PBEsol predicts that ZrCo2P2 (P-3m1) has a density of electronic states g(E) within roughly 0.2 eV on either side of the Fermi level of 0.829 states/eV per atom, a Hill-averaged shear modulus GH of 86.52 GPa, a Hill-averaged Young's modulus of 225.7 GPa, a C11 of 296.1 GPa, a C12 of 139.7 GPa and a C13 of 140.3 GPa. GFN1-xTB (tight binding) gives Si₅C (I-4m2, No. 119) (+2.25% biaxial strain in the (001) plane, other dimensions held) a density of electronic states g(E) within roughly 0.2 eV on either side of the Fermi level of 0.049 states/eV per atom, an energy difference ΔE with respect to the unstrained lattice of 13.78 meV per atom and an average of the two in-plane principal stresses (tension taken as positive) of 5.307 GPa. r2SCAN predicts that a thin film exposing the (110) face of Zr₂NbIn (about 12 Å thick, with Sn for the outermost In) has a density of electronic states g(E) within roughly 0.2 eV on either side of the Fermi level of 1.101 states/eV per atom. r2SCAN+SOC gives BaAg₂ZnSn (Imm2, No. 44) a density of electronic states g(E) within roughly 0.2 eV on either side of the Fermi level of 0.327 states/eV per atom. LDA predicts that Hf₂CN (Pmma, No. 51) has a density of electronic states g(E) within roughly 0.2 eV on either side of the Fermi level of 0.364 states/eV per atom. v2-sregTM gives CuAg₃Au₃In₃ (P3m1, No. 156) (on the lattice of CuNi3Au3In3) a density of electronic states g(E) within roughly 0.2 eV on either side of the Fermi level of 0.315 states/eV per atom. r2SCAN gives LuHBr (R-3m, No. 166) a density of electronic states g(E) within roughly 0.2 eV on either side of the Fermi level of 0.120 states/eV per atom. vdW-DF3-opt2 predicts that Pt₃GeSi₂ (Cm, No. 8) (on the lattice of Pt3PdSi2) has a density of electronic states g(E) within roughly 0.2 eV on either side of the Fermi level of 0.371 states/eV per atom.